Simulation summary

Task: estimate the r²SCAN+rVV10 result for Li2Pb3ZrSe6 (C2/m).
Answer: 6s orbital population per Pb atom (occupied states) 1.9, centre of gravity of the occupied Pb 6s states with respect to the top of the valence band -7.83 eV, 6p orbital population per Pb atom (occupied states) 1.6, 4d orbital population per Zr atom (occupied states) 2.6, 4p orbital population per Se atom (occupied states) 4.7 and centre of gravity of the occupied Se 4p states with respect to the top of the valence band -2.93 eV

Task: estimate the r2SCAN meta-GGA result for ScVO2(SeO3)2 (P2_1/c).
Answer: 3d orbital population per Sc atom (occupied states) 1.1, centre of gravity of the occupied Sc 3d states with respect to the top of the valence band -3.11 eV, 3d orbital population per V atom (occupied states) 2.9, centre of gravity of the occupied V 3d states with respect to the top of the valence band -3.23 eV, 4p orbital population per Se atom (occupied states) 2.0 and centre of gravity of the occupied Se 4p states with respect to the top of the valence band -4.73 eV